First-principles data

According to PBEsol+DMFT, 2H-niobium diselenide (NbSe2) (space group P6$_3$/mmc) has an electronic heat capacity coefficient γ of 8.415 mJ/(mol K²). When it is measured, the Sommerfeld coefficient is 18.51 mJ/(mol K²) (2H).
According to DFT (PBEsol), InGaN2 (space group P-4m2) has a mean linear thermal expansion coefficient at 300 K of 4.108 10⁻⁶/K, a mean Grüneisen parameter at 300 K of 0.830, a heat capacity at constant pressure at 300 K of 75.48 J/(mol K) and an entropy at 298.15 K of 78.96 J/(mol K).
According to r2SCAN+rVV10, monoclinic Tl$_2$U$_2$SnSe$_6$ (space group C2/m) has an energy above hull of 18 meV/atom, a cohesive energy of 4.35 eV/atom, a states at Fermi level of 0.20 per eV per atom, an unenhanced Sommerfeld coefficient of 5.3 mJ/(mol K²), a density of 7.07 g/cm³ and a formation energy with spin-orbit coupling of -1.020 eV/atom.
At the r2SCAN meta-GGA level, Ti2CoRh (space group Fm-3m) shows an energy above hull of 23 meV/atom, a cohesive energy of 5.47 eV/atom, a states at Fermi level of 0.66 per eV per atom, an unenhanced Sommerfeld coefficient of 6.20 mJ/(mol K²) and a density of 7.55 g/cm³.
According to PBEsol+DMFT, hexagonal Zr$_6$MnSn$_2$ (space group P-62m) (at 2 GPa) has an electronic heat capacity coefficient γ of 28.566 mJ/(mol K²).
According to PBEsol+DMFT, hexagonal Zr$_2$NiAs$_2$ (space group P6$_3$/mmc) has an electronic heat capacity coefficient γ of 1.190 mJ/(mol K²).
According to r2SCAN+rVV10, harmonic, at constant volume, Lu2ZnSe4 (space group P63mc) has a harmonic heat capacity at 298 K by r2SCAN of 168.0 J/(mol K).
According to r2SCAN meta-GGA, Ta7Mo (space group R-3m) has an energy above hull of 23 meV/atom, a cohesive energy of 7.71 eV/atom, a states at Fermi level of 1.06 per eV per atom, an unenhanced Sommerfeld coefficient of 19.92 mJ/(mol K²), a density of 15.98 g/cm³ and a formation energy with spin-orbit coupling of -0.046 eV/atom.
At the r2SCAN meta-GGA level, Ni5InAl4 (space group P4/mmm) shows an energy above hull of 28 meV/atom, a cohesive energy of 4.56 eV/atom, a states at Fermi level of 0.42 per eV per atom, an unenhanced Sommerfeld coefficient of 10.0 mJ/(mol K²) and a density of 6.91 g/cm³.
At the r2SCAN meta-GGA level, monoclinic V$_3$Se$_4$ (space group C2/m) shows an energy above hull of 0.0 meV/atom, a cohesive energy of 4.49 eV/atom, a states at Fermi level of 0.11 per eV per atom, an unenhanced Sommerfeld coefficient of 1.75 mJ/(mol K²) and a density of 5.73 g/cm³.
According to r2SCAN meta-GGA, Pd3Ag4 (space group C2/m) has an energy above hull of 88 meV/atom, a cohesive energy of 3.39 eV/atom, a states at Fermi level of 0.44 per eV per atom, an unenhanced Sommerfeld coefficient of 7.21 mJ/(mol K²) and a density of 10.75 g/cm³.
According to r2SCAN meta-GGA, Ba3SrAu3 (space group P21/m) has an energy above hull of 44 meV/atom, a cohesive energy of 3.26 eV/atom, a states at Fermi level of 0.65 per eV per atom, an unenhanced Sommerfeld coefficient of 10.78 mJ/(mol K²), a density of 6.37 g/cm³ and a formation energy with spin-orbit coupling of -0.655 eV/atom.